First-principles data

tetragonal Hf$_4$FeAl (P4/mcc, No. 124)
functional: DFT-r2SCAN
states at the Fermi level: 0.72 per eV per atom

orthorhombic ScPtGaGe (Amm2, No. 38)
functional: DFT-r2SCAN
states at the Fermi level: 0.40 per eV per atom

hexagonal Ni$_3$RuIr$_3$ (P6$_3$/m, No. 176)
functional: DFT-r2SCAN
states at the Fermi level: 1.18 per eV per atom

Hf2CrCo3 (R-3m)
functional: DFT-r2SCAN
states at the Fermi level: 0.84 per eV per atom